With SCAN, we obtain for the ordered PbS₀.₂₅Se₀.₇₅ (010) surface (space group C2/m) (6.4 Å film) a CBM depth below vacuum of 4.43 eV. With DFT (r2SCAN), we obtain for InGaAl2P4 (space group P-42m) (+2.4% uniaxial strain along [001], other dimensions held) a softest optical mode frequency at q = 0 (negative if unstable) of 83.51 cm-1. Calculations on Na₂MnAuBr₆ (space group P1) with r²SCAN+U+rVV10 yield an absolute local spin moment on Mn including SOC of 4.16 μB and a total spin mag. moment incl. SO coupling of 4.03 μB per formula unit. Calculations on Y₂CuIn (space group Fm3̄m) with DFT (r2SCAN) yield an In 5p electron count per atom (filled states) of 2.7 and a band center ε_5p − E_F of occupied In states of -1.89 eV.